Sr<sub>3</sub>Pt<sub>8</sub>Ag (space group #160); r²SCAN; distance between nearest platinum atoms 2.70 Å; closest Sr–Pt contact distance 3.09 Å; closest Pt–Ag contact distance 3.11 Å
RbNiSnS3 (space group P21/m); r2SCAN+rVV10; closest Ni–S contact distance 2.25 Å; closest Sn–S contact distance 2.55 Å; closest Rb–S contact distance 3.35 Å
Cs<sub>2</sub>AgMnCl<sub>5</sub> (space group #36); r2SCAN+U+rVV10; closest Mn–Cl contact distance 2.43 Å; closest Ag–Cl contact distance 2.51 Å; closest Cs–Cl contact distance 3.32 Å
SbCl2F5 (space group P-1); r2SCAN+rVV10; closest Sb–F contact distance 1.85 Å; distance between nearest chlorine atoms 1.99 Å
C<sub>12</sub>H<sub>12</sub>CoS (space group #5); r2SCAN+rVV10; closest C–H contact distance 1.08 Å; distance between nearest carbon atoms 1.39 Å; closest C–S contact distance 1.78 Å; closest Co–C contact distance 2.02 Å
V<sub>3</sub>MnFe<sub>2</sub> (space group #123); r²SCAN; closest V–Fe contact distance 2.55 Å; closest V–Mn contact distance 2.59 Å
ZrTaFe<sub>2</sub> (space group #225); r²SCAN; closest Ta–Fe contact distance 2.70 Å; closest Zr–Fe contact distance 2.70 Å
TaMnGe (space group #62); r²SCAN; closest Mn–Ge contact distance 2.42 Å; closest Ta–Ge contact distance 2.65 Å
Cs<sub>4</sub>BrCl<sub>3</sub> (space group #65); r2SCAN+rVV10; closest Cs–Cl contact distance 3.44 Å; closest Cs–Br contact distance 3.56 Å
Pu<sub>2</sub>ZnSi<sub>3</sub> (space group #69); r²SCAN; distance between nearest silicon atoms 2.33 Å; closest Zn–Si contact distance 2.34 Å; closest Pu–Si contact distance 3.08 Å
BiCoO(AsO4) (space group P-1); r2SCAN+U; closest As–O contact distance 1.68 Å; closest Co–O contact distance 2.04 Å; closest Bi–O contact distance 2.10 Å
gamma-SeO2 (space group Pmc21); r2SCAN+rVV10; closest Se–O contact distance 1.62 Å
Sc2PtGa3 (space group P3m1); r²SCAN; closest Pt–Ga contact distance 2.52 Å; distance between nearest gallium atoms 2.58 Å; closest Sc–Pt contact distance 2.77 Å; closest Sc–Ga contact distance 2.85 Å
K<sub>2</sub>GeF<sub>4</sub> (space group #63); r²SCAN; closest Ge–F contact distance 1.85 Å; closest K–F contact distance 2.66 Å
Mo<sub>3</sub>FeRh<sub>6</sub> (space group #11); r²SCAN; distance between nearest rhodium atoms 2.65 Å; closest Fe–Rh contact distance 2.66 Å; closest Mo–Fe contact distance 2.66 Å; closest Mo–Rh contact distance 2.67 Å
HfZrGa (space group Fmmm); r²SCAN; distance between nearest gallium atoms 2.69 Å; closest Hf–Ga contact distance 2.84 Å; distance between nearest zirconium atoms 2.84 Å
Sr<sub>2</sub>YPt<sub>4</sub>Sn<sub>3</sub> (space group #115); r²SCAN; closest Pt–Sn contact distance 2.63 Å; closest Y–Pt contact distance 2.81 Å; closest Sr–Pt contact distance 3.45 Å
Cs3AuBrF (space group P21/m); r2SCAN+rVV10; closest Cs–F contact distance 2.69 Å; closest Cs–Br contact distance 3.52 Å; closest Cs–Au contact distance 3.57 Å
Sr<sub>2</sub>Zn<sub>3</sub> (space group #64); r²SCAN; distance between nearest zinc atoms 2.67 Å; closest Sr–Zn contact distance 3.28 Å
Er<sub>6</sub>Zn<sub>23</sub>Ge (space group #225); r²SCAN; distance between nearest zinc atoms 2.57 Å; closest Er–Ge contact distance 2.74 Å
KTlF<sub>2</sub> (space group #11); r²SCAN; closest Tl–F contact distance 2.44 Å; closest K–F contact distance 2.66 Å
Na<sub>2</sub>YTiS<sub>4</sub> (space group #10); r²SCAN; closest Ti–S contact distance 2.55 Å; closest Y–S contact distance 2.71 Å; closest Na–S contact distance 2.81 Å
Cs<sub>4</sub>Cd<sub>2</sub>PbGe (space group #38); r²SCAN; closest Cd–Ge contact distance 2.60 Å; closest Cd–Pb contact distance 2.84 Å; distance between nearest cesium atoms 3.93 Å; closest Cs–Ge contact distance 3.94 Å
SrMnGe<sub>3</sub> (space group #194); r²SCAN; closest Mn–Ge contact distance 2.57 Å; closest Sr–Ge contact distance 3.12 Å